First-principles data

2H-SnS2 (P-3m1), electrons by PBEsol on HSE06 bands (remark: The power factor isn't converged with the carriers' mesh of wavevectors) => total DOS mass md* at T = 300 K 1.8 m_e, 300 K effective density of states of the band 5.9 ×10¹⁹ per cm³, modelled thermoelectric power at 1 × 10¹⁸ carriers/cm³ and 300 K -510 μV/K, highest model-predicted power factor (PF) at 300 K 12 μW/(cm K²), high-frequency dielectric constant 6.70, low-frequency dielectric constant ε(0) 13.7
magnesium zinc oxide MgZnO2 (Pmc2_1, no. 26), positive charge carriers (holes) by PBEsol on HSE06 bands + spin-orbit coupling => total DOS mass md* at T = 300 K 6.3 m_e, 300 K effective density of states of the band 39 ×10¹⁹ per cm³, modelled thermoelectric power at 1 × 10¹⁸ carriers/cm³ and 300 K 690 μV/K, highest model-predicted power factor (PF) at 300 K 11 μW/(cm K²), high-frequency dielectric constant 3.20, low-frequency dielectric constant ε(0) 7.1
GaAl3N4 (Cm), holes by PBEsol on HSE06 bands + spin-orbit coupling => total DOS mass md* at T = 300 K 1.8 m_e, 300 K effective density of states of the band 6.1 ×10¹⁹ per cm³, modelled thermoelectric power at 1 × 10¹⁸ carriers/cm³ and 300 K 520 μV/K, highest model-predicted power factor (PF) at 300 K 18 μW/(cm K²), high-frequency dielectric constant 4.30, low-frequency dielectric constant ε(0) 8.4